Computed values

BaAgP in No. 187
functional: DFT-PBEsol
incompressibility: 59 GPa

Ba8Zr3Sb4O24 in I4/mmm
functional: DFT (r2SCAN)
r2SCAN band gap before spin-orbit correction: 4.01 eV

Rb3Ca2MgCl9 in No. 164
functional: DFT (r2SCAN)
r2SCAN band gap before spin-orbit correction: 5.93 eV

half-Heusler TiPdSn
functional: r2SCAN with spin–orbit coupling
remark: The undoped crystal's own electrons and holes change the coefficient by 10 μV/K or more up to 10¹⁹ per cm³ at 600 K and up to 10²⁰ at 900 K, and the second set's often at heavier doping and lower temperature too. Those values, of which some even have their sign reversed, hang on the gap, and on giving electrons and holes the same relaxation time. HSE06 gives these bands a gap of 0.71 eV
intrinsic thermopower at room temperature: -168 μV K⁻¹
intrinsic thermopower at 600 K: -66 μV K⁻¹
intrinsic thermopower at 900 K: -19 μV K⁻¹